Simulation summary

With r2SCAN meta-GGA, we obtain for Os6Ru45Re2Ta2Ca [P-6m2] a unit cell volume of 777.3 Å³ and a number of formula units Z of 1.

Calculations on AlSc2N3 [Immm] with PET-OMAD-S (machine-learned potential) yield a unit cell volume of 123.2 Å³ and a number of atoms in the cell of 12.

Calculations on PtCu3 [Pm-3m] with DFT (PBEsol) yield a unit cell volume (4 atoms) of 49.32 Å³.

With r2SCAN meta-GGA, we obtain for Mg3SeO6 [R-3] a unit cell volume (hexagonal axes) of 610.8 Å³ and a number of formula units Z of 6.

With MACE-MPA-0 (machine-learned potential), we obtain for Cr4InAuSe8 [F-43m] a unit cell volume of 1266 Å³ and a number of atoms in the cell of 56.

Calculations on Ag2AuTi [I4/mmm] with optB88-vdW yield a unit cell volume (8 atoms) of 137.5 Å³.

Calculations on CrVNi3Sb4 [P6_3/mmc] with DFT (PBE) yield a unit cell volume (Z = 2) of 314.3 Å³.

With PBE+D3(BJ), we obtain for β-BiI [C2/m] a unit cell volume (Z = 8) of 630.7 Å³.

With Stillinger-Weber (force field), we obtain for Cd5SeTe4 [I-4m2] a unit cell volume (20 atoms) of 653.2 Å³.

With SevenNet-l3i5 (machine-learned potential), we obtain for A-site-ordered perovskite Cu3Cr4YO12 a unit cell volume (Z = 2) of 404.8 Å³.

Calculations on Ni5Mo [P-62m] with vdW-DF-cx yield a unit cell volume (Z = 1) of 66.93 Å³ and a volume per atom of 11.16 Å³.

With r2SCAN+U+rVV10, we obtain for FeRb2Cl5 [Cm] a unit cell volume (32 atoms) of 944.6 Å³ and a volume per atom of 29.52 Å³.